Crystal	Space group	System	Functional	AMSET thermopower at n = 10¹⁹ cm⁻³ and T = 900 K [μV/K]	(S²σ)_max (n-type, T = 900 K, AMSET) [μW/(cm K²)]	Peak n-type thermoelectric power factor S²σ at 900 K along the most favorable axis, from AMSET [μW/(cm K²)]	Ratio of the maximum n-type power factor along the best axis to the worst-axis power factor at the same carrier concentration (AMSET, 900 K)	Maximum n-type thermoelectric figure of merit at 900 K for an assumed κ_L
In2MgO4	P4122, No. 91	temperature: 900, bands: hse06, carriers: electrons, doping: 19	AMSET without the carriers' screening of phonons (r²SCAN's bands fitted to HSE06's, with spin-orbit coupling)	-259	2.8	2.8	1.0	0.20